First-principles data

CsPO2S (space group No. 2)
functional: r2SCAN+rVV10
vibrational entropy (50 K): 27.5 J/(mol K)
vibrational entropy (100 K): 59.0 J/(mol K)
vibrational entropy (200 K): 105.0 J/(mol K)
vibrational entropy (298 K): 139.5 J/(mol K)
vibrational entropy (600 K): 212.0 J/(mol K)
vibrational entropy (1000 K): 271.5 J/(mol K)

intermetallic Ca2Zn3Al6 (space group No. 189)
functional: r²SCAN
energy above hull: 25 meV/atom
cohesive energy: 3.01 eV/atom
states at Fermi level: 0.31 per eV per atom
unenhanced Sommerfeld coefficient: 7.9 mJ/(mol K²)
density: 3.37 g/cm³

Hf2Ir2CoNiAl2 (space group P-4m2), +2% uniaxial strain along [100]
functional: PBEsol+DMFT
electronic heat capacity coefficient γ: 22.744 mJ/(mol K²)

intermetallic Sc3Zn2Ga (space group No. 164)
functional: r²SCAN
energy above hull: 0.0 meV/atom
cohesive energy: 3.49 eV/atom
states at Fermi level: 0.74 per eV per atom
unenhanced Sommerfeld coefficient: 10.38 mJ/(mol K²)
density: 5.01 g/cm³